When MgHg3Se4 (P-43m) is calculated with GW (G0W0@HSE06), the theoretical Eg^dir is 1.06 eV, the renormalisation factor Z at the valence-band maximum is 0.75, the QP renormalization factor Z_CBM is 0.78, the theoretical band gap with SOC is 0.97 eV and the theoretical spin-orbit-corrected direct band-gap energy is 0.97 eV.